DFT results

Crystal; Space group; Functional; V/N [A^3/atom]
tetragonal ordered Mg₀.₂₅Cd₀.₇₅Te; I-42m; HSEsol; 33.8
PuAs; Pm-3m; r2SCAN meta-GGA; 22.9
tetragonal ScIrH₃; P4/mbm; r2SCAN meta-GGA; 8.9
orthorhombic Sr₂Rh₄Sn₃; Cmce; r2SCAN meta-GGA; 20.7